Crystal & Space group & Functional & Result \\
\hline
tetragonal Hg₂SSe & P-4m2, no. 115 & Stillinger-Weber (force field) & unit cell volume 106.3 Å³; number of formula units Z 1; volume per atom 26.58 Å³ \\
YbLu2O4 & Fd-3m & r2SCANh & unit cell volume (56 atoms) 837.2 Å³ \\
hexagonal ZnO & P6₃/mmc, no. 194 & PBEsol+D3 & unit cell volume 51.36 Å³; number of formula units Z 2; volume per atom 12.84 Å³ \\
Ir4BSi & C2/m & HSE06 & unit cell volume (Z = 2) 162.3 Å³; volume per atom 13.52 Å³ \\